r2SCAN meta-GGA predicts that rock-salt HgSe has an intraband plasma frequency of 5.20 eV, a Fermi velocity vF (rms) of 6.47 ×10⁵ m/s and a ρ0λ product of 13.7 ×10⁻¹⁶ Ω m².

r2SCAN meta-GGA gives Ni2CoLa2 (Immm, orthorhombic) an intraband plasma frequency of 2.60 eV, a Fermi velocity vF (rms) of 2.81 ×10⁵ m/s, a ρ0λ product of 22.2 ×10⁻¹⁶ Ω m², a minimum plasma energy ħω_p of 2.24 eV, a maximum Drude plasma frequency of 2.95 eV and a ρλ along the most favorable axis of 16.6 ×10⁻¹⁶ Ω m².

r2SCAN meta-GGA gives AgLi4Ge (Cmcm, orthorhombic) an intraband plasma frequency of 4.28 eV, a Fermi velocity vF (rms) of 5.87 ×10⁵ m/s, a ρ0λ product of 16.8 ×10⁻¹⁶ Ω m², a minimum plasma energy ħω_p of 3.22 eV, a maximum Drude plasma frequency of 5.08 eV and a ρλ along the most favorable axis of 12.6 ×10⁻¹⁶ Ω m².

r2SCAN meta-GGA predicts that Al2ZnAgY4 (R-3m, rhombohedral) has an intraband plasma frequency of 3.08 eV, a Fermi velocity vF (rms) of 3.45 ×10⁵ m/s, a ρ0λ product of 20.6 ×10⁻¹⁶ Ω m², a minimum plasma energy ħω_p of 3.06 eV, a maximum Drude plasma frequency of 3.11 eV and a ρλ along the most favorable axis of 20.5 ×10⁻¹⁶ Ω m².

r2SCAN meta-GGA gives Pt2IrLa8C (P2/m, monoclinic) an intraband plasma frequency of 1.85 eV, a Fermi velocity vF (rms) of 2.11 ×10⁵ m/s, a ρ0λ product of 32.8 ×10⁻¹⁶ Ω m², a minimum plasma energy ħω_p of 1.50 eV, a maximum Drude plasma frequency of 2.09 eV and a ρλ along the most favorable axis of 28.2 ×10⁻¹⁶ Ω m².

r2SCAN meta-GGA predicts that ZnAg3Pd4 (I4/mmm, tetragonal) has an intraband plasma frequency of 5.54 eV, a Fermi velocity vF (rms) of 9.34 ×10⁵ m/s, a ρ0λ product of 15.5 ×10⁻¹⁶ Ω m², a minimum plasma energy ħω_p of 5.36 eV, a maximum Drude plasma frequency of 5.62 eV and a ρλ along the most favorable axis of 15.2 ×10⁻¹⁶ Ω m².

r2SCAN meta-GGA gives CuPd2Ca8 (Cm, monoclinic) an intraband plasma frequency of 2.57 eV, a Fermi velocity vF (rms) of 3.52 ×10⁵ m/s, a ρ0λ product of 28.1 ×10⁻¹⁶ Ω m², a minimum plasma energy ħω_p of 2.51 eV, a maximum Drude plasma frequency of 2.60 eV and a ρλ along the most favorable axis of 27.3 ×10⁻¹⁶ Ω m².

r2SCAN meta-GGA gives In5Ag13 (Pm, monoclinic) an intraband plasma frequency of 5.82 eV, a Fermi velocity vF (rms) of 10.3 ×10⁵ m/s, a ρ0λ product of 15.9 ×10⁻¹⁶ Ω m², a minimum plasma energy ħω_p of 5.57 eV, a maximum Drude plasma frequency of 6.02 eV and a ρλ along the most favorable axis of 15.6 ×10⁻¹⁶ Ω m².

r2SCAN meta-GGA gives W2Ti4Ge3C3 (C2/c, monoclinic) an intraband plasma frequency of 3.67 eV, a Fermi velocity vF (rms) of 3.75 ×10⁵ m/s, a ρ0λ product of 15.1 ×10⁻¹⁶ Ω m², a minimum plasma energy ħω_p of 2.30 eV, a maximum Drude plasma frequency of 4.37 eV and a ρλ along the most favorable axis of 10.6 ×10⁻¹⁶ Ω m².

r2SCAN meta-GGA predicts that Zn4HfMg (P6/mmm, hexagonal) has an intraband plasma frequency of 5.64 eV, a Fermi velocity vF (rms) of 8.67 ×10⁵ m/s, a ρ0λ product of 13.6 ×10⁻¹⁶ Ω m², a minimum plasma energy ħω_p of 5.49 eV, a maximum Drude plasma frequency of 5.93 eV and a ρλ along the most favorable axis of 12.9 ×10⁻¹⁶ Ω m².

r2SCAN meta-GGA predicts that AlPd6V (P4/mmm, tetragonal) has an intraband plasma frequency of 3.30 eV, a Fermi velocity vF (rms) of 3.22 ×10⁵ m/s, a ρ0λ product of 16.3 ×10⁻¹⁶ Ω m², a minimum plasma energy ħω_p of 2.12 eV, a maximum Drude plasma frequency of 3.76 eV and a ρλ along the most favorable axis of 13.2 ×10⁻¹⁶ Ω m².

r2SCAN meta-GGA gives NbPt7 (C2/m) an intraband plasma frequency of 3.73 eV, a Fermi velocity vF (rms) of 3.48 ×10⁵ m/s, a ρ0λ product of 13.6 ×10⁻¹⁶ Ω m², a minimum plasma energy ħω_p of 3.32 eV, a maximum Drude plasma frequency of 4.07 eV and a ρλ along the most favorable axis of 11.8 ×10⁻¹⁶ Ω m².

r2SCAN meta-GGA gives GaFe8Nb3 (P3m1, trigonal) an intraband plasma frequency of 2.04 eV, a Fermi velocity vF (rms) of 1.68 ×10⁵ m/s, a ρ0λ product of 22.1 ×10⁻¹⁶ Ω m² and a charge-current spin polarization Pj of -27 %.

r2SCAN+rVV10 predicts that SnCeTl2Te4 (P2/m, monoclinic) has an intraband plasma frequency of 1.54 eV, a Fermi velocity vF (rms) of 1.60 ×10⁵ m/s, a ρ0λ product of 59.3 ×10⁻¹⁶ Ω m², a minimum plasma energy ħω_p of 0.82 eV, a maximum Drude plasma frequency of 2.08 eV and a ρλ along the most favorable axis of 36.1 ×10⁻¹⁶ Ω m².

r2SCAN meta-GGA predicts that Rh6Ni2Mo (C2/m, monoclinic) has an intraband plasma frequency of 4.16 eV, a Fermi velocity vF (rms) of 2.96 ×10⁵ m/s, a ρ0λ product of 9.27 ×10⁻¹⁶ Ω m², a minimum plasma energy ħω_p of 3.94 eV, a maximum Drude plasma frequency of 4.33 eV and a ρλ along the most favorable axis of 8.61 ×10⁻¹⁶ Ω m².